1. V9S8 in P1, at 300 K: r2SCAN meta-GGA lattice thermal conductivity κL 8.3 W/m-K, κL (isotopically pure) 8.3 W/m-K, phonon thermal conductivity for a grain size of 100 nm 4.7 W/m-K, lattice thermal diffusivity αL 3.7 mm²/s, constant-volume heat capacity 2.21 MJ/(m³ K), specific-heat-weighted anharmonic phonon linewidth in percent of frequency 0.65
2. InSbO₄ in #14, for T = 600 K: r2SCAN meta-GGA lattice thermal conductivity κL 9.6 W/m-K, κL (isotopically pure) 9.6 W/m-K, phonon thermal conductivity for a grain size of 100 nm 6.8 W/m-K, lattice thermal diffusivity αL 3.1 mm²/s, constant-volume heat capacity 3.11 MJ/(m³ K), specific-heat-weighted anharmonic phonon linewidth in percent of frequency 2.2
3. NaErS₂ in #166, for T = 600 K: r2SCAN meta-GGA lattice thermal conductivity (κl) along [100] 2.5 W/m-K, lattice thermal conductivity along the b axis 2.5 W/m-K, lattice thermal conductivity along the c axis 1.1 W/m-K
4. Hg(OH)F in P212121, at 300 K: r2SCAN meta-GGA lattice thermal conductivity κL 2.2 W/m-K, κL (isotopically pure) 2.2 W/m-K, phonon thermal conductivity for a grain size of 100 nm 1.9 W/m-K, lattice thermal diffusivity αL 1.0 mm²/s, constant-volume heat capacity 2.23 MJ/(m³ K), specific-heat-weighted anharmonic phonon linewidth in percent of frequency 5.4
5. HgZnS₂ in #33, for T = 300 K: r2SCAN meta-GGA lattice thermal conductivity κL 1.2 W/m-K, κL (isotopically pure) 1.2 W/m-K, phonon thermal conductivity for a grain size of 100 nm 0.84 W/m-K, lattice thermal diffusivity αL 0.71 mm²/s, constant-volume heat capacity 1.70 MJ/(m³ K), specific-heat-weighted anharmonic phonon linewidth in percent of frequency 2.9
6. BaCo₂(AsO₄)₂ in #148, for T = 600 K: r²SCAN+U lattice thermal conductivity κL 1.6 W/m-K, κL (isotopically pure) 1.6 W/m-K, phonon thermal conductivity for a grain size of 100 nm 1.5 W/m-K, lattice thermal diffusivity αL 0.57 mm²/s, constant-volume heat capacity 2.89 MJ/(m³ K), specific-heat-weighted anharmonic phonon linewidth in percent of frequency 5.3
7. La₄NiCo₃O₁₂ in #2, for T = 300 K: r²SCAN+U lattice thermal conductivity κL 3.8 W/m-K, κL (isotopically pure) 3.8 W/m-K, phonon thermal conductivity for a grain size of 100 nm 2.9 W/m-K, lattice thermal diffusivity αL 1.3 mm²/s, constant-volume heat capacity 2.91 MJ/(m³ K), specific-heat-weighted anharmonic phonon linewidth in percent of frequency 2.6
8. Li₄SeO₅ in #15, for T = 600 K: r2SCAN meta-GGA lattice thermal conductivity (κl) along [100] 5.3 W/m-K, lattice thermal conductivity along the b axis 3.1 W/m-K, lattice thermal conductivity along the c axis 3.8 W/m-K
9. Sr₂ZnSbN in #11, for T = 600 K: r²SCAN+rVV10 lattice thermal conductivity κL 1.5 W/m-K, κL (isotopically pure) 1.6 W/m-K, phonon thermal conductivity for a grain size of 100 nm 1.3 W/m-K, lattice thermal diffusivity αL 0.95 mm²/s, constant-volume heat capacity 1.64 MJ/(m³ K), specific-heat-weighted anharmonic phonon linewidth in percent of frequency 4.8
10. Cu₂ZnO₄ in #88, for T = 300 K: r2SCAN meta-GGA lattice thermal conductivity (κl) along [100] 8.3 W/m-K, lattice thermal conductivity along the b axis 8.3 W/m-K, lattice thermal conductivity along the c axis 10 W/m-K
11. defect-spinel Al₂S₃, for T = 600 K: r2SCAN meta-GGA lattice thermal conductivity (κl) along [100] 3.2 W/m-K, lattice thermal conductivity along the b axis 3.2 W/m-K, lattice thermal conductivity along the c axis 3.1 W/m-K
12. LaCoIrO6 in P312, at 600 K: r²SCAN+U lattice thermal conductivity (κl) along [100] 2.9 W/m-K, lattice thermal conductivity along the b axis 2.9 W/m-K, lattice thermal conductivity along the c axis 2.5 W/m-K
13. CaY₄S₇ in #8, for T = 300 K: r2SCAN meta-GGA lattice thermal conductivity κL 1.5 W/m-K, κL (isotopically pure) 1.5 W/m-K, phonon thermal conductivity for a grain size of 100 nm 1.3 W/m-K, lattice thermal diffusivity αL 0.92 mm²/s, constant-volume heat capacity 1.65 MJ/(m³ K), specific-heat-weighted anharmonic phonon linewidth in percent of frequency 4.4
14. Sr₃US₆ in #167, for T = 600 K: r²SCAN+rVV10 lattice thermal conductivity κL 0.93 W/m-K, κL (isotopically pure) 0.93 W/m-K, phonon thermal conductivity for a grain size of 100 nm 0.82 W/m-K, lattice thermal diffusivity αL 0.61 mm²/s, constant-volume heat capacity 1.51 MJ/(m³ K), specific-heat-weighted anharmonic phonon linewidth in percent of frequency 5.5
15. BaPdV₂O₈ in #147, for T = 600 K: r2SCAN meta-GGA lattice thermal conductivity κL 1.6 W/m-K, κL (isotopically pure) 1.6 W/m-K, phonon thermal conductivity for a grain size of 100 nm 1.4 W/m-K, lattice thermal diffusivity αL 0.59 mm²/s, constant-volume heat capacity 2.65 MJ/(m³ K), specific-heat-weighted anharmonic phonon linewidth in percent of frequency 5.6
16. YSc₃O₆ in #11, for T = 300 K: r2SCAN meta-GGA lattice thermal conductivity (κl) along [100] 5.1 W/m-K, lattice thermal conductivity along the b axis 9.3 W/m-K, lattice thermal conductivity along the c axis 5.9 W/m-K
17. Na₂[B(OH)₄]Cl in #129, for T = 300 K: r2SCAN meta-GGA lattice thermal conductivity κL 2.9 W/m-K, κL (isotopically pure) 3.0 W/m-K, phonon thermal conductivity for a grain size of 100 nm 2.6 W/m-K, lattice thermal diffusivity αL 1.3 mm²/s, constant-volume heat capacity 2.32 MJ/(m³ K)
18. Ga5O7(OH) in P63mc, at 300 K: r2SCAN meta-GGA lattice thermal conductivity κL 6.7 W/m-K, κL (isotopically pure) 6.7 W/m-K, phonon thermal conductivity for a grain size of 100 nm 4.5 W/m-K, lattice thermal diffusivity αL 2.2 mm²/s, constant-volume heat capacity 3.08 MJ/(m³ K), specific-heat-weighted anharmonic phonon linewidth in percent of frequency 3.0
19. Sr₂ZnPN in #11, for T = 600 K: r2SCAN meta-GGA lattice thermal conductivity κL 2.2 W/m-K, κL (isotopically pure) 2.2 W/m-K, phonon thermal conductivity for a grain size of 100 nm 1.7 W/m-K, lattice thermal diffusivity αL 1.2 mm²/s, constant-volume heat capacity 1.86 MJ/(m³ K), specific-heat-weighted anharmonic phonon linewidth in percent of frequency 3.8
20. Cs₂Ni₃Se₄ in #69, for T = 300 K: r²SCAN+rVV10 lattice thermal conductivity κL 2.2 W/m-K, κL (isotopically pure) 2.3 W/m-K, phonon thermal conductivity for a grain size of 100 nm 1.7 W/m-K, lattice thermal diffusivity αL 1.5 mm²/s, constant-volume heat capacity 1.51 MJ/(m³ K), specific-heat-weighted anharmonic phonon linewidth in percent of frequency 1.3
21. LaMg₂ZnP₃ in #194, for T = 600 K: r2SCAN meta-GGA lattice thermal conductivity (κl) along [100] 4.9 W/m-K, lattice thermal conductivity along the b axis 4.9 W/m-K, lattice thermal conductivity along the c axis 2.0 W/m-K
22. SrAsO₃ in #1, for T = 300 K: r2SCAN meta-GGA lattice thermal conductivity κL 1.2 W/m-K, κL (isotopically pure) 1.2 W/m-K, phonon thermal conductivity for a grain size of 100 nm 1.0 W/m-K, lattice thermal diffusivity αL 0.61 mm²/s, constant-volume heat capacity 1.93 MJ/(m³ K), specific-heat-weighted anharmonic phonon linewidth in percent of frequency 6.5
23. Y₄AgBiS₈ in #160, for T = 600 K: r²SCAN+rVV10 lattice thermal conductivity κL 0.92 W/m-K, κL (isotopically pure) 0.92 W/m-K, phonon thermal conductivity for a grain size of 100 nm 0.76 W/m-K, lattice thermal diffusivity αL 0.59 mm²/s, constant-volume heat capacity 1.56 MJ/(m³ K), specific-heat-weighted anharmonic phonon linewidth in percent of frequency 5.6
24. Ba₃Si₆O₉N₄ in #143, for T = 300 K: r2SCAN meta-GGA lattice thermal conductivity κL 3.3 W/m-K, κL (isotopically pure) 3.4 W/m-K, phonon thermal conductivity for a grain size of 100 nm 2.3 W/m-K, lattice thermal diffusivity αL 1.7 mm²/s, constant-volume heat capacity 1.91 MJ/(m³ K), specific-heat-weighted anharmonic phonon linewidth in percent of frequency 1.6